DFT results

Sn2La6CN (Fm-3m) by r2SCAN => unscreened free-carrier plasma energy ħω_p 3.65 eV, position of the lowest plasmon resonance 11.57 eV, solar absorptance of an opaque sample 53 %, light transmittance τv of a 10 nm layer 30 %, average interband dielectric loss factor ε″ over the 800–2500 nm band 17
Ru3PtAl4 (Pmmm) by r2SCAN => unscreened free-carrier plasma energy ħω_p 5.53 eV, smallest eigenvalue of the unscreened plasma frequency tensor 5.18 eV, position of the lowest plasmon resonance 23.63 eV, solar absorptance of an opaque sample 43 %, light transmittance τv of a 10 nm layer 38 %, spectral width of the hyperbolic regime 0.00 eV
Ni3Mn2As (R-3m) by r2SCAN => unscreened free-carrier plasma energy ħω_p 4.41 eV, smallest eigenvalue of the unscreened plasma frequency tensor 3.35 eV, position of the lowest plasmon resonance 18.83 eV, Q_LSP (−ε′/ε″) at 633 nm 0.26, solar absorptance of an opaque sample 41 %, light transmittance τv of a 10 nm layer 27 %
Sn4Zr5 (P63/mcm) by r2SCAN => unscreened free-carrier plasma energy ħω_p 2.86 eV, smallest eigenvalue of the unscreened plasma frequency tensor 2.30 eV, position of the lowest plasmon resonance 16.56 eV, solar absorptance of an opaque sample 48 %, light transmittance τv of a 10 nm layer 27 %, spectral width of the hyperbolic regime 0.00 eV
MgY4 (I4/mmm) by r2SCAN => unscreened free-carrier plasma energy ħω_p 2.76 eV, smallest eigenvalue of the unscreened plasma frequency tensor 1.38 eV, position of the lowest plasmon resonance 11.92 eV, solar absorptance of an opaque sample 45 %, light transmittance τv of a 10 nm layer 28 %, spectral width of the hyperbolic regime 0.00 eV
ZnPt5Fe4 (P4/mmm) by r2SCAN => unscreened free-carrier plasma energy ħω_p 6.48 eV, smallest eigenvalue of the unscreened plasma frequency tensor 6.08 eV, solar absorptance of an opaque sample 37 %, light transmittance τv of a 10 nm layer 17 %, spectral width of the hyperbolic regime 0.00 eV, average interband dielectric loss factor ε″ over the 800–2500 nm band 19
PtRhRuTi (Pmmm) by r2SCAN => unscreened free-carrier plasma energy ħω_p 5.96 eV, smallest eigenvalue of the unscreened plasma frequency tensor 5.58 eV, position of the lowest plasmon resonance 11.98 eV, solar absorptance of an opaque sample 34 %, light transmittance τv of a 10 nm layer 8 %, spectral width of the hyperbolic regime 0.00 eV
V3Fe4Zn (R-3m) by r2SCAN => unscreened free-carrier plasma energy ħω_p 3.20 eV, position of the lowest plasmon resonance 15.77 eV, solar absorptance of an opaque sample 42 %, light transmittance τv of a 10 nm layer 22 %, spectral width of the hyperbolic regime 0.00 eV, average interband dielectric loss factor ε″ over the 800–2500 nm band 44